{"compound": "Ag2In", "space_group": "No. 15", "method": "r²SCAN", "CIE 1976 lightness": 86, "CIE a*": 1, "b* value": 0.00, "CIELAB chroma C*": 1}
{"compound": "Ca2Cu4ZnGa3", "space_group": "No. 115", "method": "r²SCAN", "CIE 1976 lightness": 88, "CIE a*": -3, "b* value": 5, "CIELAB chroma C*": 5}
{"compound": "Ca2Sc2Bi2As", "space_group": "No. 139", "method": "r²SCAN+rVV10", "CIE 1976 lightness": 69, "CIE a*": 0.00, "b* value": -6, "CIELAB chroma C*": 6}
{"compound": "Sc5NbN6", "space_group": "No. 12", "method": "r²SCAN", "CIE 1976 lightness": 43, "CIE a*": -4, "b* value": -17, "CIELAB chroma C*": 17}
{"compound": "Mn6RuPt", "space_group": "No. 123", "method": "r²SCAN", "CIE 1976 lightness": 81, "CIE a*": -1, "b* value": 3, "CIELAB chroma C*": 3}
{"compound": "TiCo2", "space_group": "No. 194", "method": "r²SCAN", "CIE 1976 lightness": 80, "CIE a*": 1, "b* value": -1, "CIELAB chroma C*": 1}
{"compound": "Y5Bi4Te", "space_group": "No. 71", "method": "r²SCAN+rVV10", "CIE 1976 lightness": 70, "CIE a*": -1, "b* value": 0.00, "CIELAB chroma C*": 1}
{"compound": "La4RuZn2", "space_group": "No. 12", "method": "r²SCAN", "CIE 1976 lightness": 80, "CIE a*": 1, "b* value": 1, "CIELAB chroma C*": 1}
{"compound": "TiV2W", "space_group": "No. 123", "method": "r²SCAN", "CIE 1976 lightness": 77, "CIE a*": 2, "b* value": 1, "CIELAB chroma C*": 2}
{"compound": "Ni3IrGe2", "space_group": "No. 26", "method": "r²SCAN", "CIE 1976 lightness": 77, "CIE a*": 0.00, "b* value": 3, "CIELAB chroma C*": 3}
{"compound": "Ti2FeB2", "space_group": "Cmmm", "method": "r²SCAN", "CIE 1976 lightness": 76, "CIE a*": 1, "b* value": -1, "CIELAB chroma C*": 1}
{"compound": "La2Ni4SnGe3", "space_group": "No. 115", "method": "r²SCAN", "CIE 1976 lightness": 73, "CIE a*": 1, "b* value": 7, "CIELAB chroma C*": 7}
{"compound": "ZrAl4C4", "space_group": "No. 164", "method": "r²SCAN", "CIE 1976 lightness": 58, "CIE a*": 13, "b* value": 7, "CIELAB chroma C*": 15}
{"compound": "La3Au4Al7", "space_group": "No. 12", "method": "r²SCAN", "CIE 1976 lightness": 81, "CIE a*": -1, "b* value": 3, "CIELAB chroma C*": 3}
{"compound": "Au4Al3Sn", "space_group": "No. 25", "method": "r²SCAN", "CIE 1976 lightness": 87, "CIE a*": 0.00, "b* value": 1, "CIELAB chroma C*": 1}
{"compound": "Nb2W", "space_group": "I4/mmm", "method": "r²SCAN", "CIE 1976 lightness": 80, "CIE a*": 1, "b* value": 1, "CIELAB chroma C*": 2}